Calculated properties

Compound & Space group & Method & Result \\
\hline
SrP2 & P21/c & r²SCAN & electrons per atom (filled shells, P 3p) 3.9; band centre from the valence band top (filled shells, P 3p) -3.18 eV \\
Zr$_{4}$Ru$_{2}$NiGa & R$\bar{3}$m, No. 166 & GGA-PBEsol & density of states within about 0.2 eV of the Fermi level 0.797 states/eV per atom \\
TiTaW4 & Cmmm & r²SCAN & quadrupole coupling size (Ta) 139 MHz; highest NQR line (Ta) 27.4 MHz \\
Li3AuS2 & Ibam & r²SCAN & nearest neighbours (Au–S) 2.32 Å; nearest neighbours (Li–S) 2.47 Å \\